DFT results

* monoclinic Rh4Si3P (Pm): r2SCAN bulk modulus 204 GPa
* hexagonal Mg2Cu3Zn (P63/mmc): r2SCAN bulk modulus 98 GPa
* cubic Cu4AuIn (F-43m): r2SCAN bulk modulus 134 GPa
* rhombohedral Sc4Ru2PdCu (R-3m): r2SCAN bulk modulus 132 GPa
* monoclinic BiSb5 (Cc): r2SCAN+rVV10 bulk modulus 37 GPa
* monoclinic SiSTe (P2/m): r2SCAN+rVV10 bulk modulus 36 GPa
* cubic Nb6PtPb (Pm-3): r2SCAN bulk modulus 186 GPa
* powellite (CaMoO4): PET-MAD, Reuss's bound at 300 K, on a structure that the potential relaxed and DFT didn't bulk modulus 80 GPa; vs measured: bulk modulus = 81.5 GPa (scheelite, 298 K, isothermal, K' fixed at 4, high-pressure X-ray diffraction)
* AgMgGaTe3 (Cm): r2SCAN+rVV10 bulk modulus 44 GPa
* orthorhombic Ba2In2O5: r2SCAN bulk modulus 103 GPa
* Ca3Ga3TaSi2O14 (P321): r2SCAN bulk modulus 113 GPa
* MgNi2Ga (Fm-3m): r2SCAN bulk modulus 138 GPa